## FeCo2Ni (space group R-3m)
revPBE results
remark: another spin order may be lower
magnetic moment: 6.54 μB/formula unit